Computed values

Within r2SCAN+U, monoclinic TiWO5 (space group #8) is found to have a density ρ of 5.61 g/cm³ and an energy relative to competing phases of 100 meV/atom.